Simulation summary

formula	space group	case	theory	remark	result
Cu2In2S3Te	#5	Mn at the Cu position (Mn_{Cu})	r2SCAN with HSE06 band edges	further charges may be stable	N_unpaired (q = +1) 5
Ag2H6Rb2Sr	#166	-	r²SCAN	-	effective mass of holes in the a–b plane 1.8 m_e; m*h,∥c 1.6 m_e
In0.5625Ga0.4375As/In0.1875Al0.75Ga0.0625As0.875Sb0.125 interface, coherently strained to (001)-oriented InP	-	-	HSE06 + SOC	-	CBO (In0.1875Al0.75Ga0.0625As0.875Sb0.125 − In0.5625Ga0.4375As) 0.856 eV; VBO (In0.5625Ga0.4375As − In0.1875Al0.75Ga0.0625As0.875Sb0.125) 0.190 eV; calculated energy gap of In0.5625Ga0.4375As 0.601 eV; calculated energy gap of In0.1875Al0.75Ga0.0625As0.875Sb0.125 1.65 eV
Fe2MnTe3	#11	-	r2SCAN+rVV10	-	density of states at the Fermi level 0.45 per eV per atom
trigonal GeO2(10-11)/SiO2(100) [P4_12_12] stack	-	-	r2SCAN+rVV10 with HSE06 band edges	-	VBO (GeO2 − SiO2) -0.398 eV; CBO (GeO2 − SiO2) -2.52 eV
CScSeY	#186	-	r²SCAN	-	length of lattice vector a 3.642 Å; length of lattice vector c 12.77 Å; calculated density 5.090 g/cm3; mean nearest-neighbour distance 2.528 Å; shortest interatomic contact 2.425 Å
MgZnTe2	R3m	electrons	r2SCAN + SOC	-	maximum power factor divided by relaxation time at 600 K with a Seebeck coefficient magnitude of at least 100 μV/K 4.4 ×10¹⁰ W/(m K² s); maximum power factor divided by relaxation time at 900 K with a Seebeck coefficient magnitude of at least 100 μV/K 10 ×10¹⁰ W/(m K² s)
TiTa4Fe5	P4/mmm	-2.4% biaxial strain in the (001) plane	PBEsol	-	calculated band gap Eg 0.00 eV
C2Ta2Zr	#70	-	r²SCAN	-	mean atomic volume 13.7 Å3/atom
Ag2O5S2Sc2Sr3	#139	electron carriers	HSE06 + SOC	-	S at carrier concentration 1e+18 cm⁻³ and T = 600 K -501 μV/K; S at carrier concentration 1e+19 cm⁻³ and T = 600 K -306 μV/K; S at carrier concentration 1e+20 cm⁻³ and T = 600 K -129 μV/K
Li2NpScSe4	#10	-	r²SCAN	-	net spin moment 0.50 μB/atom
Ca2Zr7O16	R-3	at 300 K	r²SCAN	-	phonon thermal conductivity in the a direction inside one 100 nm grain 3.6 W/m·K; κL along b in a single 100 nm grain 3.6 W/m·K; c-axis lattice thermal conductivity of a single 100 nm grain 3.3 W/m·K